Simulation summary

tetragonal Au4RhY5 in P4/mmm; r2SCAN; K0 99 GPa
rhombohedral MgCN2 in R-3m; r2SCAN; K0 106 GPa